Compound & Symmetry & Theory & Interband ε2 (3 eV) & Interband ε2 (5 eV) \\
\hline
MnRuBe4 & F-43m & DFT-r2SCAN & 20 & 5.4 \\